Calculations on NbRh₂Al₃ (P4/mmm, tetragonal) with OFR2 yield a conventional cell volume of 85.27 Å³ and a number of formula units Z of 1.
With r2SCAN+D3(BJ), we obtain for K₂YO₆I (Fm3̄m, cubic) a unit cell volume (40 atoms) of 551.4 Å³ and a volume per atom of 13.78 Å³.